Simulation summary

Within MACE-MPA-0 (machine-learned potential), Ba4SrAu2S4O4 in Immm, orthorhombic is found to have a volume of the unit cell of 701.8 Å³, a number of formula units Z of 2 and a volume per atom of 23.39 Å³.
Mg5Ta4O15 in P1 was studied in r2SCAN, where its unit cell volume (24 atoms) equals 271.2 Å³.
Hf2MoAl3 in R-3m, rhombohedral was studied in r2SCAN, where its volume of the unit cell (hexagonal axes) equals 313.0 Å³ and its number of formula units Z equals 3.
TaMoIr2 in P4/mmm, tetragonal was studied in optB88-vdW, where its unit cell volume (4 atoms) equals 62.24 Å³ and its volume per atom equals 15.56 Å³.
Within GFN1-xTB (tight binding), Ag5FBr4 in I4/mmm, tetragonal is found to have a unit-cell volume (Z = 2) of 491.7 Å³ and a volume per atom of 24.58 Å³.
Sr2CrO3 in Immm, orthorhombic was studied in r2SCAN0, where its volume of the conventional unit cell equals 176.0 Å³ and its number of atoms in the cell equals 12.
Within r2SCAN, Rh3Ir5Sb8Se6S2 in P1 is found to have a unit cell volume of 482.9 Å³ and a number of atoms in the cell of 24.
Within MACE-MPA-0 (machine-learned potential), ilmenite-type zinc metagermanate in R-3, rhombohedral is found to have a volume of the unit cell (hexagonal axes) of 310.0 Å³ and a number of formula units Z of 6.
Co3Ag3Sn2 in Pmm2, orthorhombic was studied in PBE, where its unit cell volume equals 132.8 Å³ and its number of atoms in the cell equals 8.
Within r2SCAN, ordered Hg0.75Cd0.25Te in P-43m, cubic is found to have a cell volume of 283.5 Å³ and a number of atoms in the cell of 8.
Within r2SCAN+rVV10, Mg2(O2)Cl2 in P-3m1 is found to have a unit cell volume of 92.40 Å³ and a number of formula units Z of 1.
CaLaAuZn in F-43m, cubic was studied in r2SCAN, where its cell volume V equals 403.6 Å³ and its number of formula units Z equals 4.
Within r2SCAN+U, SrCaCrF7 in Pnma, orthorhombic is found to have a volume of the conventional unit cell of 570.4 Å³ and a number of atoms in the cell of 40.
magnesium indium oxide in Cmcm, orthorhombic was studied in r2SCAN0, where its unit cell volume equals 319.0 Å³, its number of formula units Z equals 4 and its volume per atom equals 11.39 Å³.
Within PBEsol, FePd2Ge3 in Pnma, orthorhombic is found to have a cell volume (Z = 4) of 353.0 Å³ and a volume per atom of 14.71 Å³.
Within MS2, NaLi2As in Fm-3m, cubic is found to have a cell volume of 258.8 Å³ and a number of atoms in the cell of 16.
Within PBEsol, Cs2HgSnTe4 in I-42m, tetragonal is found to have a unit-cell volume of 609.1 Å³, a number of formula units Z of 2 and a volume per atom of 38.07 Å³.
K2NaAs in F-43m, cubic was studied in PBEsol, where its conventional cell volume equals 452.4 Å³, its number of formula units Z equals 4 and its volume per atom equals 28.28 Å³.
HfSnS4 in P-4m2, tetragonal was studied in vdW-DF, where its unit-cell volume equals 139.6 Å³, its number of atoms in the cell equals 6 and its volume per atom equals 23.26 Å³.
Within r2SCAN, Li3In3Ga2Nb4O8 in P-3, trigonal is found to have a cell volume (80 atoms) of 1052 Å³.
Within PBE+D3(BJ), LaAlTe3 in I-4m2, tetragonal is found to have a unit cell volume (10 atoms) of 363.6 Å³.
α-quartz germanium dioxide was studied in rigid-ion Morse (force field), where its unit cell volume (Z = 3) equals 149.5 Å³.
strontium aluminum niobate in Fm-3m, cubic was studied in B3LYP, where its volume of the conventional unit cell (Z = 4) equals 481.2 Å³.
MgSb2 in P-3m1, trigonal was studied in r2SCAN, where its volume of the unit cell equals 82.44 Å³ and its number of formula units Z equals 1.